Calculated properties

Crystal & Symmetry & Theory & Unscreened Drude plasma frequency ħω_p [eV] & Smallest principal value of unscreened ħω_p [eV] & Lowest volume plasmon energy E$_{p}$ [eV] & −ε$_{1}$/ε$_{2}$ at 633 nm & Solar absorptance of an opaque sample [%] & Luminous transmittance of a 10 nm thick film [%] \\
\hline
YAgGe$_{2}$ (yttrium silver germanide) & P4/mmm, #123 & r²SCAN & 6.17 & 6.10 & 14.82 & 0.76 & 28 & 25 \\